DFT results

1. Ti2ZrNbSi8 (space group Cm): AM05 (remark: doubtful: it includes the strain energy of another functional's geometry) mixing enthalpy with respect to Amm2 TiNbSi₄ and Amm2 TiZrSi₄ 2.449 meV per atom